Calculated properties

ordered InP0.5As0.5 (space group R3m), +2% biaxial strain in the (0001) plane by GFN1-xTB (tight binding) → V/N 27.9 Å³/atom
C13H12Cl2N2OZn (space group P-1) by r2SCAN + SOC → SOC-induced valence-band spin splitting 0.00 meV, valence-band spin-splitting strength α_v 0.00 eV Å, spin splitting Δ_CB 0.00 meV, conduction-band spin-splitting constant α 0.00 eV Å